First-principles data

ScGaInN$_{3}$ in Pm, m/n superlattice, m = 1, n = 1
functional: GGA-PBEsol
mean distance from Ga to its 4 nearest neighbours: 1.994 Å
mean distance from Sc to its 4 nearest neighbours: 2.091 Å